Calculations on triclinic Na<sub>4</sub>SnO<sub>4</sub> (sodium orthostannate) in P-1 with r²SCAN yield a magnetic moment of 0.00 μB/formula unit.

With rSCAN, we obtain for tetragonal Fe6 Ni1 Pt1 in P4/mmm (remark: another spin order may be lower) a magnetic moment of 18.72 μB/formula unit.

With r²SCAN+rVV10, we obtain for tetragonal scheelite bismuth vanadate a magnetic moment of 0.00 μB/formula unit.

Calculations on orthorhombic Co2 Cu1 La4 in Cmcm with r²SCAN yield a magnetic moment of 0.00 μB/formula unit.

Calculations on orthorhombic Ce2 In2 La1 in Imm2 with GGA-PBEsol (remark: another spin order may be lower) yield a magnetic moment of 1.29 μB/formula unit.

With r²SCAN+U, we obtain for orthorhombic CoCrO<sub>4</sub> (cobalt chromate) in Cmcm a magnetic moment of 0.00 μB/formula unit.

With r²SCAN, we obtain for rhombohedral As1 Na1 S2 Sc2 in R3m a magnetic moment of 0.00 μB/formula unit.

With r²SCAN, we obtain for tetragonal Mg1 Pd3 Ti4 in P4/mmm a magnetic moment of 0.00 μB/formula unit.

With r²SCAN+rVV10, we obtain for rhombohedral Cs6 In1 Pb8 in R-3 a magnetic moment of 0.00 μB/formula unit.

With GGA-PBE, we obtain for monoclinic Fe1 Mn1 P2 in Cm (remark: another spin order may be lower) a magnetic moment of 0.51 μB/formula unit.

Calculations on cubic Ni3 Rh1 Si8 in Pm-3m with r²SCAN yield a magnetic moment of 0.00 μB/formula unit.

Calculations on triclinic Br1 I2 In1 in P1 with r²SCAN+rVV10 yield a magnetic moment of 0.00 μB/formula unit.